{"formula": "MgCd2PI3", "sg": "#6", "xc": "r2SCAN+rVV10", "elastic shear modulus [GPa]": 9, "Young's modulus [GPa]": 23}
{"formula": "Ba2InBi4 intermetallic", "sg": "#139", "xc": "r2SCAN+rVV10", "reflectance at 450 nm [%]": 61, "reflectance at 550 nm [%]": 65, "reflectance at 633 nm [%]": 70, "reflectance at 650 nm [%]": 70}
{"formula": "RbCd(CO3)F", "sg": "P-6c2", "xc": "r²SCAN", "me* [mₑ]": 0.57}
{"formula": "MgS2O6F2", "sg": "P-3", "xc": "r2SCAN+rVV10 and r2SCAN", "strongest IR peak position [cm-1]": 1280, "intensity of the strongest IR band [km/mol]": 2867, "summed IR intensity ΣI_IR [km/mol]": 5128, "wavenumber of the highest-lying longitudinal polar phonon [cm-1]": 1371}
{"formula": "yttrium gold germanide (Y2AuGe)", "sg": "#38", "xc": "r²SCAN", "wavenumber of the lowest-lying optical phonon at the Brillouin zone centre (negative if imaginary) [cm-1]": 85.02}
{"formula": "MgZn2S3", "sg": "Cmc21", "xc": "r2SCAN+U, scaled to measurement", "r2SCAN+U-derived photon energy of Mn(II) emission [eV]": 2.33}
{"formula": "Ca4AuGa intermetallic", "sg": "#15", "xc": "r²SCAN", "formation energy from the elements [eV/atom]": -0.5}
{"formula": "scandium indium telluride (ScInTe3)", "sg": "#36", "xc": "r2SCAN+rVV10", "CB effective mass mn* within the layers [mₑ]": 0.35, "conduction-band density-of-states effective mass [mₑ]": 2.2, "conduction-band effective DOS at 300 K [cm^-3]": 8.3e+19, "energy separation between the two lowest conduction bands [eV]": 0.00, "hole mass [mₑ]": 0.55, "effective mass of holes within the layers [mₑ]": 0.70}
{"formula": "Ti2Ru3Ga", "sg": "P4/mmm", "xc": "r²SCAN", "unscreened Drude plasma frequency ħω_p [eV]": 4.74, "lowest bare plasma energy over all polarisations [eV]": 4.61, "lowest plasmon energy [eV]": 14.75, "solar energy absorption of an opaque layer [%]": 46, "visible light transmission (VLT) through a 10 nm film [%]": 13, "width of the photon-energy range with hyperbolic dispersion [eV]": 0.00}
{"formula": "Pu2Rh2In intermetallic", "sg": "#127", "case": "(100) surface plane, 3.7 Å thick layer", "xc": "PBEsol", "density of states within about 0.2 eV of the Fermi energy [states/eV per atom]": 3.745, "spin polarisation of the electronic states near the Fermi level [%]": 83.89, "largest local spin magnetic moment μ_spin [μB]": 4.766}
{"formula": "Hf3FeIr2 intermetallic", "sg": "#65", "xc": "r²SCAN", "net spin moment [Bohr magnetons per atom]": 0.3}
{"formula": "Ta6Cr5Ru", "sg": "Immm", "xc": "r²SCAN", "T_MFA [K]": 525, "paramagnetic Curie–Weiss temperature [K]": 516}